Simulation summary

compound	space group	theory	volume of the conventional unit cell (hexagonal axes, Z = 3) [Å³]
BaAs2O4	R-3m	r²SCAN+D4	353.4